Simulation summary

Within DFT-r2SCAN, LiBe2PH2 [P21/m] is found to have a lithium electric field gradient (Vzz) of 0.082 ×10²¹ V/m², an EFG asymmetry parameter η at the Li site of 0.85, an absolute value of eQV_zz/h at the lithium nucleus of 0.079 MHz, a highest nuclear quadrupole resonance frequency of lithium of 0.044 MHz, a beryllium electric field gradient (Vzz) of -0.21 ×10²¹ V/m² and an EFG asymmetry parameter η at the Be site of 0.10.
Sr2RhIr3Sn4 [P-4m2] was studied in DFT-r2SCAN, where its strontium electric field gradient (Vzz) equals 2.20 ×10²¹ V/m², its EFG asymmetry parameter η at the Sr site equals 0.32, its absolute value of eQV_zz/h at the strontium nucleus equals 16.2 MHz, its highest nuclear quadrupole resonance frequency of strontium equals 2.68 MHz and its EFG asymmetry parameter η at the Rh site equals 0.00.
Within DFT-r2SCAN, Pt₃Cu₃In₂ [Pmmm] is found to have an indium electric field gradient (Vzz) of 4.68 ×10²¹ V/m², an EFG asymmetry parameter η at the In site of 0.56, an absolute value of eQV_zz/h at the indium nucleus of 87.3 MHz and a highest nuclear quadrupole resonance frequency of indium of 14.2 MHz.
Within r²SCAN+rVV10, Na₂CaGeCl₆ [R3] is found to have a calcium electric field gradient (Vzz) of 0.24 ×10²¹ V/m², an EFG asymmetry parameter η at the Ca site of 0.00, an absolute value of eQV_zz/h at the calcium nucleus of 0.240 MHz, a highest nuclear quadrupole resonance frequency of calcium of 0.051 MHz, a germanium electric field gradient (Vzz) of 0.09 ×10²¹ V/m² and an EFG asymmetry parameter η at the Ge site of 0.00.